Crystal	Symmetry	Theory	Result
ScSiSe	P4/nmm	r²SCAN	unit cell volume 112.9 Å³; number of atoms in the cell 6; volume per atom 18.81 Å³
ZrTi2Pd5	P4/mmm	PET-OMAD-S (machine-learned potential)	unit cell volume (Z = 1) 125.9 Å³
Lu₃RuGa₂Zn₃	P6̄2m	SOGGA	unit cell volume 162.3 Å³; number of atoms in the cell 9; volume per atom 18.04 Å³
tau-Ta₂Co₂₁B₆	-	PBE	unit cell volume 1153 Å³; number of atoms in the cell 116
Na3Mn2BiO6	C2	HSE06	unit cell volume (24 atoms) 295.8 Å³; volume per atom 12.33 Å³
Li₄SrP₂	R3̄m	LAK	unit cell volume (hexagonal axes) 374.6 Å³; number of atoms in the cell 21
KGaO₂	I4̄2d	r2SCAN+U	unit cell volume 240.8 Å³; number of formula units Z 4
4H-GeC	P63mc	r²SCAN	unit cell volume (Z = 4) 95.47 Å³
LiBaSb	P6₃/mmc	MN15	unit cell volume 190.5 Å³; number of atoms in the cell 6; volume per atom 31.74 Å³
CuAu-ordered InGaP₂	-	GFN1-xTB (tight binding)	unit cell volume 96.25 Å³; number of formula units Z 1; volume per atom 24.06 Å³
RbRuO₄	I4₁/a	r²SCAN	unit cell volume 448.6 Å³; number of formula units Z 4; volume per atom 18.69 Å³
Ta₅Ni	Cmmm	EAM (force field)	unit cell volume (Z = 2) 202.2 Å³
Sr₄Ga₄Al₃Ge₁₆	P4̄3n	r²SCAN	unit cell volume 1237 Å³; number of atoms in the cell 54; volume per atom 22.91 Å³
CuMnGaSe₃	Cc	r²SCAN	unit cell volume 547.9 Å³; number of formula units Z 4
SrNiGeN	P4/nmm	PET-OMat-S (machine-learned potential)	unit cell volume (Z = 2) 133.7 Å³; volume per atom 16.71 Å³
CeRuSi3	I4mm	PET-OMat-S (machine-learned potential)	unit cell volume 175.2 Å³; number of formula units Z 2
C₈H₈N₈S₂Zn	P1̄	r2SCAN+rVV10	unit cell volume (54 atoms) 630.7 Å³
Zr3NbCN3	Amm2	PBEsol	unit cell volume 186.7 Å³; number of atoms in the cell 16
ikunolite (Bi4S3)	R-3m	r2SCAN+rVV10	unit cell volume (hexagonal axes, 21 atoms) 598.3 Å³; volume per atom 28.49 Å³
NaAlZrO₄	I4̄	PBEsol	unit cell volume 228.8 Å³; number of formula units Z 2
antifluorite Mg₂Si	-	PET-OMat-S (machine-learned potential)	unit cell volume (Z = 4) 258.0 Å³
HfNb₅Pd₂	Immm	HSE06	unit cell volume (Z = 2) 278.8 Å³
ZrTiO4	I-4m2	PBE	unit cell volume (12 atoms) 157.6 Å³
KTh₂O₂	I4/mmm	r²SCAN	unit cell volume (10 atoms) 312.0 Å³